Q: What does BEEF-vdW give for LaOs4Sb12 (Im-3)?
A: The cell volume V is 851.7 Å³ and the number of formula units Z is 2.

Task: estimate the r2SCAN result for tavorite-type Fe(SO4)(OH) (C2/c).
Answer: cell volume (Z = 4) 340.2 Å³